formula & symmetry & method & remark & result \\
\hline
IrLa$_3$Sn$_3$ & C2/m & r2SCAN & - & net moment m per formula unit 0.00 μ_B \\
Co$_2$FeO$_6$W & P1 & PBE+U & another spin order may be lower & magnetic moment 10.0 μB/formula unit \\
F$_6$InMnV & P312 & WC & another spin order may be lower & net moment m per formula unit 7.00 μ_B \\
Br$_6$In$_2$RbU & R3 & r2SCAN+U & - & net moment m per formula unit 3.0 μ_B \\
Ir$_7$Si$_6$Y$_4$ & Im$\bar{3}$m & PBE & - & net magnetisation 0.00 μB per formula unit \\
CrS (chromium(II) sulfide) & R$\bar{3}$ & r2SCAN+rVV10 & - & net magnetic moment 0.00 μB per formula unit \\
H$_2$O$_8$Pb$_4$S & P$\bar{1}$ & r2SCAN+rVV10 & - & net magnetisation 0.00 μB per formula unit \\
BaClNO$_3$ & Pnma & r2SCAN+rVV10 & - & net moment per formula unit 0.00 μB \\
K2RuClBr5 & I4mm & PBEsol+SOC & another spin order may be lower & magnetic moment 1.96 μB/formula unit \\
AuBa$_4$CrO$_6$ & Cmcm & r2SCAN & - & total magnetic moment per formula unit 0.00 μB \\
B19 MoIr & Pmma & PBE & - & net magnetic moment 0.00 μB/formula unit \\
CdO$_4$V$_2$ & Cmcm & r2SCAN & not the ground state; doubtful: it relaxed to a cell whose proportions differ from the given one's by over 8% & magnetic moment per formula unit 4.00 μB \\
Cd$_3$MnNiZn$_3$ & Amm2 & OFR2 & another spin order may be lower & magnetic moment 3.35 μB/formula unit \\
BC$_2$CrV$_2$ & Cmcm & r2SCAN & - & total spin moment 0.00 μB per formula unit \\
Mn$_4$NaO$_8$ & P4$_1$ & r2SCAN+U & the magnetic order is undecided & net magnetic moment 13.0 μB per formula unit \\
FeSb2 & I4/mcm & r2SCAN & - & magnetic moment per formula unit 2.63 μB \\